## tetragonal LaPd2GeSi (I4mm)
DFT-PBEsol results
lowest optical phonon at the zone centre (negative if imaginary): 79.18 cm⁻¹

## CdSc2ZrO (P4/mmm), on the lattice of MgSc2ZrO
MACE-MPA-0 (machine-learned potential) results
lowest optical phonon at the zone centre (negative if imaginary): 103.4 cm⁻¹

## monoclinic K2LaBiS4 (P2/m)
DFT (r2SCAN) results
lowest optical phonon at the zone centre (negative if imaginary): 20.08 cm⁻¹
mean electronic relative permittivity: 5.432
long-wavelength refractive index (mean over directions): 2.331

## InGaAl3P5 (Imm2), +0.5% biaxial strain in the (001) plane
DFT-PBEsol results
lowest optical phonon at the zone centre (negative if imaginary): 64.21 cm⁻¹
mean electronic relative permittivity: 9.274
long-wavelength refractive index (mean over directions): 3.045

## tetragonal Pt2Pd3 (I4/mmm), +1.5% (110) biaxial strain, out-of-plane dimension fixed
SevenNet-l3i5 (machine-learned potential) results
lowest optical phonon at the zone centre (negative if imaginary): 54.46 cm⁻¹

## Ga2B2AsP3 (Pm), on the lattice of Al2B2AsP3
SevenNet-l3i5 (machine-learned potential) results
lowest optical phonon at the zone centre (negative if imaginary): 84.62 cm⁻¹

## tetragonal V2MoSi2 (P4/mbm)
MACE-MPA-0 (machine-learned potential) results
lowest optical phonon at the zone centre (negative if imaginary): 122.7 cm⁻¹

## CoPd3 (P4/mmm), +2% biaxial strain in the (001) plane
hybrid DFT (HSE06) results
lowest optical phonon at the zone centre (negative if imaginary): 109.2 cm⁻¹

## stannite Cu2CdGeTe4, uniaxial strain ε = +1.6% along [001]
PET-OMat-S+D3(BJ) (machine-learned potential) results
lowest optical phonon at the zone centre (negative if imaginary): 31.99 cm⁻¹

## orthorhombic Al2Ga2SbAs3 (Pmm2), +1.5% (001) biaxial strain, out-of-plane dimension fixed
GFN1-xTB (tight binding) results
lowest optical phonon at the zone centre (negative if imaginary): 26.91 cm⁻¹

## hexagonal La2PdCuGe2 (P-6m2), uniaxial strain ε = +2.4% along [1-100]
hybrid DFT (HSE06) results
lowest optical phonon at the zone centre (negative if imaginary): 25.00 cm⁻¹

## tetragonal GaAl2P2Sb (I-4m2), +2% (001) biaxial strain
DFT-PBEsol results
lowest optical phonon at the zone centre (negative if imaginary): 72.79 cm⁻¹
mean lattice thermal conductivity at 300 K: 23.01 W/(m K)
lattice thermal conductivity across the c axis at 300 K: 27.22 W/(m K)
mean lattice thermal conductivity at 300 K with a single isotope of each element: 23.60 W/(m K)

## hexagonal ScAuO2 (P63/mmc)
r2SCAN+D3(BJ)-ATM results
lowest optical phonon at the zone centre (negative if imaginary): 44.64 cm⁻¹
mean electronic relative permittivity: 6.661
long-wavelength refractive index (mean over directions): 2.581
birefringence (extraordinary less ordinary index): -0.275

## trigonal InAlBP3 (P3m1)
DFT-PBEsol results
lowest optical phonon at the zone centre (negative if imaginary): 59.46 cm⁻¹

## orthorhombic GaAlB2N4 (Amm2), +1.6% (001) biaxial strain
DFT (r2SCAN) results
lowest optical phonon at the zone centre (negative if imaginary): 209.3 cm⁻¹
mean lattice thermal conductivity at 300 K: 38.90 W/(m K)
mean lattice thermal conductivity at 300 K with a single isotope of each element: 40.32 W/(m K)

## MgAg2SnTe4 (I-4), +2.4% uniaxial strain along [100]
hybrid DFT (HSE06) results
lowest optical phonon at the zone centre (negative if imaginary): 30.82 cm⁻¹

## rhombohedral HgInPSe (R3m)
PET-MAD-S 1.6 (machine-learned potential) results
lowest optical phonon at the zone centre (negative if imaginary): 29.92 cm⁻¹

## monoclinic Ca3Sn2PbTe6 (C2/m)
SevenNet-0 (machine-learned potential) results
lowest optical phonon at the zone centre (negative if imaginary): 18.50 cm⁻¹

## orthorhombic InGaSTe (Ima2)
PET-OMat-S (machine-learned potential) results
lowest optical phonon at the zone centre (negative if imaginary): -47.10 cm⁻¹

## tetragonal Li3AgCl4 (I-42m)
DFT (r2SCAN) results
lowest optical phonon at the zone centre (negative if imaginary): 54.15 cm⁻¹

## orthorhombic ZrTa2TiB4 (Pmm2)
PET-MAD-S 1.6 (machine-learned potential) results
lowest optical phonon at the zone centre (negative if imaginary): 118.3 cm⁻¹

## TiV2 (I4/mmm)
DFT-PBEsol results
lowest optical phonon at the zone centre (negative if imaginary): 187.5 cm⁻¹

## Ta4Ni3 (P6/mmm)
DFT-PBEsol results
lowest optical phonon at the zone centre (negative if imaginary): 94.98 cm⁻¹

## CsNaLi2Se2 (P4mm)
DFT-PBEsol results
lowest optical phonon at the zone centre (negative if imaginary): 61.75 cm⁻¹
mean electronic relative permittivity: 4.332
mean lattice thermal conductivity at 300 K: 1.402 W/(m K)
lattice thermal conductivity across the c axis at 300 K: 1.784 W/(m K)
lattice thermal conductivity along the c axis at 300 K: 0.638 W/(m K)
mean lattice thermal conductivity at 300 K with a single isotope of each element: 1.414 W/(m K)

## C3H9ISn (P21/m), at 1.5 GPa
HSE06+D3(BJ) results
lowest optical phonon at the zone centre (negative if imaginary): -114.2 cm⁻¹

## orthorhombic Ti2NbRu3 (Amm2)
PET-OMat-S (machine-learned potential) results
lowest optical phonon at the zone centre (negative if imaginary): 48.04 cm⁻¹

## monoclinic CdHgZn2Te4 (Cm)
DFT-PBEsol results
lowest optical phonon at the zone centre (negative if imaginary): 24.50 cm⁻¹

## tetragonal MgAt2 (P42/nmc)
HSE06+D3 results
lowest optical phonon at the zone centre (negative if imaginary): 13.36 cm⁻¹

## trigonal HfMo3S6Te2 (P3m1)
rVV10 results
lowest optical phonon at the zone centre (negative if imaginary): 13.53 cm⁻¹

## monoclinic CaZn2PCl3 (Pm), using the CaZn2PBr3 cell parameters
DFT (r2SCAN) results
lowest optical phonon at the zone centre (negative if imaginary): 35.67 cm⁻¹

## rhombohedral In3Al2P2Bi3 (R3m)
DFT (r2SCAN) results
lowest optical phonon at the zone centre (negative if imaginary): 20.69 cm⁻¹

## WTi5 (R32), on the lattice of WAl5
DFT-PBEsol results
lowest optical phonon at the zone centre (negative if imaginary): 76.82 cm⁻¹